Computed values

Crystal  Symmetry  System  Method  Remark  Result  expt.
amorphous SiAlO<sub>x</sub>N<sub>y</sub> (Si:Al = 62:38, O:N = 57:43)  -  -  r²SCAN+rVV10  a learned potential made the glass  ρ 2.92 g/cm³  -
rhombohedral Rb<sub>2</sub>Nb<sub>6</sub>VCl<sub>18</sub>  R-3  -  r²SCAN+U  -  average partial charge on rubidium by Bader partitioning 0.89 e; average partial charge on niobium by Bader partitioning 1.39 e; average partial charge on vanadium by Bader partitioning 1.49 e; average partial charge on chlorine by Bader partitioning -0.65 e  -
film of Nb(110) (Im-3m) on CuAu<sub>3</sub>(110) (Pm-3m)  -  -  r²SCAN+rVV10  -  interfacial work of separation 3.84 J m-2; minimum atom–atom distance between film and substrate 2.75 Å; contact potential difference Φ(Nb) − Φ(CuAu<sub>3</sub>) -0.35 eV  -
Pd4PtCu4  I4/mmm  -  r²SCAN  -  B<sub>0</sub> 182 GPa  -
monoclinic Au<sub>2</sub>CdSiSe<sub>3</sub>Te  Cm  -  HSE06  -  computed VBM–CBM gap 0.74 eV  -
Ir5NiSi6  C2/m  -  MACE-MPA-0 (machine-learned potential)  -  Hill-averaged shear modulus G<sub>H</sub> 48.06 GPa; Young's modulus (Voigt–Reuss–Hill average) 133.9 GPa; Voigt-Reuss-Hill Poisson ratio ν<sub>VRH</sub> 0.393; polycrystalline longitudinal sound velocity 4.759 km/s; polycrystalline transverse sound velocity 1.999 km/s; Debye characteristic temperature from elastic data 281.5 K  -
rhombohedral Bi<sub>2</sub>Se<sub>3</sub>  R-3m  -  r²SCAN+D3(BJ)  -  cell parameter a 4.142 Å; unit-cell edge length c 29.27 Å; mass density 7.499 g/cm³; mean nearest-neighbour distance 2.896 Å; shortest Bi–neighbor distance in the first coordination shell 2.851 Å; longest Bi–neighbour distance in the first coordination sphere 3.075 Å  a = 4.14, c = 28.6 Å (Sb2Te3 type), density = 7500 kg/m³
Ga2TeSeS  Cc  -  r²SCAN+rVV10  -  ΔH<sub>f</sub> -0.60 eV per atom  -
rhombohedral Sr<sub>2</sub>MnPdO<sub>6</sub>  R-3  -  r²SCAN+U  -  298 K rms displacement ⟨u_c²⟩^(1/2) of oxygen atoms 0.106 Å; rms displacement of O perpendicular to c at 298 K 0.088 Å  -
monoclinic MnFeOTe  P2<sub>1</sub>/m  T = 300 K  r²SCAN  -  median mean free path of heat-carrying phonons 19 nm; v<sub>median</sub> of heat-carrying phonons 1.8 km/s; median relaxation time τ of the heat carriers 12 ps  -
tetragonal NaZn<sub>2</sub>AlS<sub>4</sub>  I-42m  -  MACE-MPA-0 (machine-learned potential)  -  B<sub>0</sub> 57 GPa  -
tetragonal Sr<sub>2</sub>Rh<sub>4</sub>GaGe<sub>3</sub>  P-4m2  -  r²SCAN  -  Fermi-level density of states 0.44 per eV per atom  -